| formula | space group | functional | result |
|---|---|---|---|
| titanium disulfide | P6₃mc, No. 186 | r2SCAN+rVV10 | effective hole mass parallel to the ab plane 0.17 m0; hole effective mass along [001] 4.5 m0 |
| S₆ScTl₃Tm₂ | C2/m, No. 12 | r2SCAN | effective mass of holes along c* 0.19 m0; b-axis hole mass m_h,b 0.73 m0; a-axis hole effective mass 0.73 m0 |
| C₁₄H₂₀N₂O₄ | C2/c, No. 15 | r2SCAN+rVV10 | hole band mass in a direction inclined at 8° to [001] 8.8 m0; b-axis hole mass m_h,b 18 m0; hole effective mass at 8° from the normal to the bc plane 27 m0 |
| Cs₅CuP₂ | P6₃/mmc, No. 194 | r2SCAN+rVV10 | effective hole mass parallel to the ab plane 2.4 m0; hole effective mass along [001] 1.3 m0 |